Simulation summary

With HSE06+D3, we obtain for Bi3SbSeTe5 (#6) (+0.5% biaxial strain in the (001) plane) a volume of 33 A^3/atom.

With r2SCAN+rVV10, we obtain for Ta2S5 (#12) a volumetric mass density of 5.75 g/cm³, a decomposition energy (negative if stable) of 22 meV atom⁻¹ and an atomisation energy per atom of 5.63 eV atom⁻¹.

With r2SCAN, we obtain for Zr2UC3 (#164) a compression modulus of 200 GPa.

With r2SCAN+U, we obtain for RuMnO3 (#148) a compression modulus of 157 GPa.

Calculations on Rh9YLa2 (#166) with r2SCAN yield a DOS(E_F) of 0.99 per eV per atom.

With r2SCAN+rVV10, we obtain for Np3HgTl3S8 (#2) a density of states effective mass for electrons of 2.9 m0, an effective density of states for electrons at T = 300 K of 1.2e+20 per cm³, a splitting between the lowest CB and the next like-spin CB of 0.01 eV, a separation between the spin-up and spin-down conduction band minima of 0.91 eV, an effective mass of holes of 2.4 m0 and a m_h* (DOS) of 2.5 m0.

With r2SCAN, we obtain for crystalline Al3Ti deposited on a-HfSiO4 (remark: a learned potential made the glass) a separated-electrode WF of 4.006 eV and a work of separation with slabs frozen at the interface geometry of 1.303 J m-2.

Calculations on WAs2 (#12) with rev-vdW-DF2 yield a density of states N(E) averaged over approximately E_F ± 0.4 eV of 0.442 states/eV per atom.

With r2SCAN+rVV10 and HSE06, we obtain for C8H10Br2MnN4O2 (#15) a static ε_r of 5.

With BLYP, we obtain for K2CrO2 (P-3m1) a lowest optical-branch frequency at the BZ center (negative for an imaginary mode) of -76.88 cm⁻¹.

Calculations on vacancy-ordered double perovskite Cs2TeI6 with HSE06 yield an ε_inf of 5.09, an index of refraction (n) of 2.26, a birefringence Δn of 0.000, a sub-gap reflectivity R of 0.149 and an optical polarizability of 54.9 Å³ per formula unit.

Calculations on columbite Nb2MnO6 with r2SCAN+U yield a volumetric mass density of 5.26 g/cm³ and a decomposition energy (negative if stable) of -59 meV atom⁻¹. As measured, it has a density of 5.27 g/cm³ (columbite, X-ray density).